## SnTaSe2 in #187
r²SCAN results
ρ: 8.02 g/cm^3
energy above the lowest-energy combination of other phases: 28 meV per atom
DOS at the Fermi level: 0.31 per eV per atom